ZrIrBi (space group F-43m)
functional: the relaxation of a second structure type (r2SCAN)
ΔEg (DFT, original → PbFCl-type structure): -0.55 eV
volume change on transformation to the PbFCl-type structure: 2.5 %